Computed values

V5O9 in P1
functional: r2SCAN+U
distance to the convex hull: 0.0 meV per atom
ρ: 4.66 g/cm3

In<sub>2</sub>TeO<sub>6</sub> in No. 136, temperature: 300
functional: HSE06 hybrid DFT
lattice part of the thermal conductivity parallel to c at 300 K (Boltzmann transport theory, HSE06 hybrid DFT): 22.38 W/(m·K)

K<sub>2</sub>Ge<sub>3</sub>Br<sub>8</sub> in No. 12
functional: r2SCAN+rVV10
NN Ge–Br separation: 2.69 angstrom
NN K–Br separation: 3.22 angstrom

Mn4Nb2O9 in Cc
functional: r2SCAN meta-GGA
paramagnetic Curie temperature θ<sub>p</sub>: -299 K
measured: Mn4Nb2O9 (P-3c1): Curie-Weiss temperature -250 K (magnetic susceptibility)

AlGa<sub>2</sub>P<sub>2</sub>As in No. 25
functional: PET-MAD-S 1.6 (machine-learned potential)
modulus of rigidity (Hill average): 45.36 GPa
VRH Young's modulus: 112.8 GPa
ν<sub>H</sub>: 0.244
empirically estimated Vickers hardness: 6.849 GPa
longitudinal wave velocity of the polycrystalline aggregate: 5.811 km s⁻¹
polycrystalline shear wave velocity: 3.381 km s⁻¹

half-Heusler PtTiGe, Ge monovacancy
functional: HSE06 hybrid DFT
(3-/4-) thermodynamic transition level above the valence band edge: 1.21 eV
(3-/4-) thermodynamic transition level below the conduction band edge: 0.42 eV

Pd8Si2P in C2/m
functional: r2SCAN meta-GGA
Pd 4d orbital occupancy per atom: 9.3
centroid of the occupied Pd 4d PDOS (E<sub>F</sub> = 0): -3.36 eV
Si 3p orbital occupancy per atom: 2.7
centroid of the occupied Si 3p PDOS (E<sub>F</sub> = 0): -4.62 eV
P 3p orbital occupancy per atom: 3.5
centroid of the occupied P 3p PDOS (E<sub>F</sub> = 0): -5.23 eV

florenskyite (FeTiP), (001) facet, terminated by Fe over P
functional: r2SCAN meta-GGA
specific surface energy: 2.3 J/m2